- hexagonal dinickel silicide: GFN1-xTB (tight binding) conventional cell volume 76.25 Å³, number of atoms in the cell 6, volume per atom 12.71 Å³
- monoclinic Cs2CmCl8 [C2/m, No. 12]: r²SCAN+rVV10 unit cell volume (22 atoms) 739.2 Å³, volume per atom 33.60 Å³
- thortveitite-type Mg2As2O7 [C2/m]: DFT (PBEsol) unit-cell volume (Z = 2) 261.4 Å³, volume per atom 11.88 Å³
- tetragonal LaNi2Sn2 [I4/mmm, No. 139]: DFT (PBEsol) unit cell volume (10 atoms) 202.7 Å³
- orthorhombic Sn2SbSe4 [Fdd2, No. 43]: DFT (PBEsol) unit cell volume 1557 Å³, number of formula units Z 8, volume per atom 27.81 Å³
- PdSnS2 [C2/c]: r²SCAN+rVV10 unit cell volume (Z = 4) 371.5 Å³
- rhombohedral SrAg3AuSb2 [R3m, No. 160]: DFT (LDA) cell volume V (hexagonal axes) 452.0 Å³, number of formula units Z 3
- 2H-tungsten sulfoselenide: r²SCAN+rVV10 cell volume (Z = 2) 115.9 Å³
- GaAs [P63/mmc]: PBE+D3(BJ) conventional cell volume (4 atoms) 75.95 Å³
- paratellurite (tellurium dioxide): SevenNet-0 (machine-learned potential) volume of the conventional unit cell 189.8 Å³, number of atoms in the cell 12, volume per atom 15.81 Å³
- monoclinic Nb2Se3 [P21/m, No. 11]: DFT (r2SCAN) unit-cell volume 206.0 Å³, number of formula units Z 2, volume per atom 20.60 Å³
- RbFe2(PO4)2 [I-4]: DFT (r2SCAN) conventional cell volume (Z = 4) 953.7 Å³